At the r2SCAN+rVV10 level, the (10-11) face of trigonal ScHf2N3 (scandium hafnium nitride) (space group P-3m1) shows a surface energy of 2.5 J/m^2. At the r²SCAN level, the (010) face of orthorhombic CaNiIn2 intermetallic (space group Cmcm) (no spin) shows a surface energy of 0.8 J/m^2. At the r²SCAN level, the hexagonal SrClF3 (10-11) surface (space group P-6m2) (remark: perhaps lowered by a distortion) shows a surface energy of 0.3 J/m^2. At the HSE level, the (10-10) surface of Au3Cu (space group R-3m) (8.2 Å film) (remark: doubtful: it includes the strain energy of another functional's geometry) shows a surface energy of 1.0 J/m^2. At the r²SCAN level, the (11-20) surface of CuPt-ordered GaAlAs2 (space group R3m) shows a surface energy of 0.8 J/m^2. At the r²SCAN level, the (11-20) face of hexagonal RuIr intermetallic (space group P-6m2) (4.1 Å film) shows a surface energy of 3.3 J/m^2. According to r²SCAN, the (103) surface of Hf2Si (space group Pnma) has a surface energy of 2.0 J/m^2. According to r²SCAN, the (210) face of orthorhombic TaRu2 intermetallic (space group Pnma) has a surface energy of 2.7 J/m^2.